Computed values

At the EAM (force field) level, the Mg-Ni compound Mg5Ni in #123 (remark: doubtful: it relaxed to a cell whose proportions differ from the given one's by over 8%) shows a cell volume V of 124.5 Å³ and a number of formula units Z of 1.